monoclinic Ti4RhAu7 in C2/m | PET-OMat-S (machine-learned potential) | unit cell volume: 407.5 Å³ | number of formula units Z: 2 | volume per atom: 16.98 Å³
tetragonal Na4SeS in P4/mmm | MACE-MPA-0+D3(BJ) (machine-learned potential) | cell volume: 143.6 Å³ | number of atoms in the cell: 6 | volume per atom: 23.93 Å³
monoclinic K2CaZn2Te4 in C2/m | r²SCAN | conventional cell volume (18 atoms): 591.7 Å³ | volume per atom: 32.87 Å³
rhombohedral Ba4RuRe2O12 in R-3m | r²SCAN | conventional cell volume (hexagonal axes): 778.6 Å³ | number of atoms in the cell: 57 | volume per atom: 13.66 Å³
triclinic Ba9(AsO5)(AsO4)5 in P1 | r²SCAN+rVV10 | volume of the unit cell (Z = 1): 613.2 Å³
Mg2Cd2Zn2SO5 in Cm | PBE+D3(BJ) | cell volume V: 356.4 Å³ | number of atoms in the cell: 24 | volume per atom: 14.85 Å³
rhombohedral CdZnS2 in R3m | HSE06 | conventional cell volume (hexagonal axes): 543.4 Å³ | number of formula units Z: 6 | volume per atom: 22.64 Å³
orthorhombic tungsten diselenide in Pnma | PBE | conventional cell volume (Z = 4): 300.2 Å³
tetragonal CsK3 in P4/mmm | PBEsol | cell volume: 310.2 Å³ | number of formula units Z: 1 | volume per atom: 77.55 Å³
tetragonal SrCd4Ge3 in P4/mmm | PBEsol | unit cell volume (Z = 1): 183.8 Å³
hexagonal Ti2NbMoN4 in P-6m2 | PET-OMAD-S (machine-learned potential) | volume of the unit cell (8 atoms): 78.94 Å³
orthorhombic Ti3NbRu4 in Pmmm | HSE06 | unit cell volume (Z = 1): 116.6 Å³